First-principles data

Within DFT-r2SCAN, GeIr2SnTe8 (space group P-1) is found to have a unit cell volume of 331.1 Å³ and a number of formula units Z of 1.
Within DFT-r2SCAN, AlGe3Si6 (space group I-4m2) is found to have a unit-cell volume of 426.2 Å³ and a number of atoms in the cell of 20.
Within rVV10, C10H6B2F4N4 (space group C2/m) is found to have a unit-cell volume of 535.6 Å³ and a number of atoms in the cell of 52.
C5H5NTe3 (space group P-1) was studied in r²SCAN+D3(BJ), where its unit-cell volume equals 415.6 Å³ and its number of formula units Z equals 2.
C3H4N4O (space group P21/c) was studied in r²SCAN+rVV10, where its unit cell volume equals 416.2 Å³ and its number of atoms in the cell equals 48.
Within GFN1-xTB (tight binding), CdPb4Se3Te2 (space group R-3m) is found to have a cell volume (hexagonal axes) of 822.4 Å³, a number of atoms in the cell of 30 and a volume per atom of 27.41 Å³.
Within DFT-PBEsol, HfNi8 (space group I4/mmm) is found to have a volume of the conventional unit cell of 203.5 Å³ and a number of atoms in the cell of 18.
Within HSE06+D3, CuAs11S12Br12 (space group P1) is found to have a unit-cell volume of 874.4 Å³, a number of formula units Z of 1 and a volume per atom of 24.29 Å³.
Within DFT-r2SCAN, EuGe2-type CaSi2 is found to have a unit-cell volume (Z = 1) of 64.45 Å³ and a volume per atom of 21.48 Å³.
Within DFT-HSE06, AcN4VZn2 (space group I-42m) is found to have a unit-cell volume of 211.2 Å³, a number of atoms in the cell of 16 and a volume per atom of 13.20 Å³.
Mo5NbTaTi (space group Fmm2) was studied in DFT-PBEsol, where its unit cell volume (32 atoms) equals 505.5 Å³.
rock-salt OZn was studied in PET-OMAD-S (machine-learned potential), where its unit cell volume (8 atoms) equals 77.71 Å³ and its volume per atom equals 9.714 Å³.
Within r²SCAN+rVV10, MoS2 (space group C2/m) is found to have a unit cell volume of 216.8 Å³ and a number of atoms in the cell of 12.
Within revTPSS, orthorhombic Bi2O6W (space group Pca21) is found to have a volume of the unit cell (Z = 4) of 490.0 Å³.
orthorhombic LaO3Sc was studied in CHGNet 0.3.0 (machine-learned potential), where its unit cell volume (20 atoms) equals 271.8 Å³ and its volume per atom equals 13.59 Å³.
Within DFT-PBEsol, MnTe (space group P63/mmc) is found to have a unit cell volume (Z = 4) of 177.0 Å³ and a volume per atom of 22.12 Å³.
Within r²SCAN+rVV10, Al3LaTe6 (space group I222) is found to have a volume of the unit cell (40 atoms) of 1319 Å³.
Al4Fe2Mn (space group R-3m) was studied in DFT-r2SCAN, where its cell volume V (hexagonal axes) equals 286.3 Å³, its number of atoms in the cell equals 21 and its volume per atom equals 13.63 Å³.
SeTe4Zn5 (space group R3m) was studied in PET-OMAD-S (machine-learned potential), where its unit-cell volume (hexagonal axes, 30 atoms) equals 806.1 Å³.
CoGa3Ge2Sc3 (space group P-62m) was studied in MACE-MPA-0 (machine-learned potential), where its unit cell volume (9 atoms) equals 152.7 Å³.
CdS3Te2Zn4 (space group Imm2) was studied in r²SCAN+D3(BJ)-ATM, where its cell volume V equals 475.2 Å³ and its number of formula units Z equals 2.
Within DFT-r2SCAN, Rb2Np2O7 (space group Imma) is found to have a cell volume V of 762.1 Å³ and a number of formula units Z of 4.
Ga2S6SiZn (space group P2) was studied in r²SCAN+rVV10, where its unit cell volume (80 atoms) equals 1664 Å³.
Within DFT-r2SCAN, LaInCu2O4 (space group P2/m) is found to have a unit-cell volume of 127.3 Å³, a number of atoms in the cell of 8 and a volume per atom of 15.91 Å³.
Ca2EuIn3La3Zn3 (space group Imm2) was studied in HSE12s, where its unit cell volume (Z = 2) equals 700.8 Å³.
Within DFT-PBE, Mg2N2Pb (space group P-3m1) is found to have a volume of the conventional unit cell of 74.42 Å³ and a number of formula units Z of 1.
CoCr2Ga (space group Fm-3m) was studied in DFT-PBE, where its unit-cell volume (16 atoms) equals 204.4 Å³ and its volume per atom equals 12.78 Å³.
Within DFT-r2SCAN, CdGeK2S4 (space group I-4) is found to have a volume of the conventional unit cell (16 atoms) of 432.8 Å³.
Within DFT-r2SCAN, PbSSeSn (space group P21/m) is found to have a unit-cell volume of 220.0 Å³ and a number of atoms in the cell of 8.
PbPtS3 (space group Pnma) was studied in r²SCAN+rVV10, where its unit-cell volume (Z = 4) equals 414.0 Å³.
MoN16Pa15 (space group Im-3m) was studied in DFT-r2SCAN, where its volume of the conventional unit cell equals 945.3 Å³ and its number of atoms in the cell equals 64.
Sn3ZnO4 (space group Amm2) was studied in rVV10, where its unit cell volume equals 589.2 Å³, its number of atoms in the cell equals 32 and its volume per atom equals 18.41 Å³.